Computed values

We ran PBE+D3(BJ) on LuIn$_2$Bi$_2$As (No. 187) and found that its unit cell volume (Z = 1) is 216.4 Å³.

When LiTiRuSb (F-43m) is calculated with PET-OMat-S+D3(BJ) (machine-learned potential), the unit cell volume (16 atoms) is 236.1 Å³.

When Sc2Rh4ZnGe (C2/m) is calculated with r2SCAN meta-GGA, the unit cell volume is 235.7 Å³ and the number of formula units Z is 2.

We ran rev-vdW-DF2 on P8Se11S (P1) (remark: doubtful: it relaxed to a cell whose proportions differ from the given one's by over 8%) and found that its unit cell volume is 480.3 Å³ and its number of formula units Z is 1.

When silver tetrabromomercurate (No. 82) is calculated with PET-OMat-S (machine-learned potential), the unit cell volume (Z = 2) is 480.9 Å³ and the volume per atom is 34.35 Å³.

When Ca$_3$Ag$_2$AuIn$_3$ (No. 189) is calculated with r2SCAN meta-GGA, the unit cell volume (9 atoms) is 218.0 Å³.

When BaLaMnO4 (Pnma) is calculated with r2SCAN+U, the unit cell volume is 411.6 Å³ and the number of atoms in the cell is 28.

We ran r2SCAN meta-GGA on AgNi(SeO$_3$)$_2$ (No. 14) and found that its unit cell volume is 245.2 Å³ and its number of atoms in the cell is 20.

We ran r2SCAN+rVV10 on FrNbOBr$_4$ (No. 5) and found that its unit cell volume (Z = 2) is 421.5 Å³ and its volume per atom is 30.11 Å³.

When Sc2CSb (R-3m) is calculated with r2SCAN meta-GGA, the unit cell volume (hexagonal axes, Z = 3) is 216.7 Å³.

When CaFCl (No. 166) is calculated with SevenNet-0+D3(BJ) (machine-learned potential), the unit cell volume (hexagonal axes, 18 atoms) is 371.0 Å³.

We ran r2SCANh on Sn7Ge15IrSbO48 (#1) and found that its unit cell volume is 950.4 Å³, its number of atoms in the cell is 72 and its volume per atom is 13.20 Å³.